crystal & theory & remark & theoretical lower sheet's gap [eV] & theoretical upper sheet's gap [eV] \\
\hline
In2Se3-up on SnSe & HSE06 with r2SCAN's spin-orbit shift & unreliable, as it has next to no gap & 1.510 & 1.504 \\
1L-MoSeS/1L-HfSeS & HSE06 with r2SCAN's spin-orbit shift & - & 1.411 & 1.938 \\
BiOI on MoO3 & HSE06 with r2SCAN's spin-orbit shift & unreliable, as it has next to no gap & 3.04 & 2.01 \\
1L-CaFI/1L-SnS2 & HSE06 with r2SCAN's spin-orbit shift & - & 2.46 & 5.25 \\
1L-ZrSe2/1L-MoSeTe & HSE06 with r2SCAN's spin-orbit shift & unreliable, as it has next to no gap & 1.59 & 1.08 \\
1L-PtTe2/1L-WSeTe & HSE06 with r2SCAN's spin-orbit shift & - & 1.49 & 0.646 \\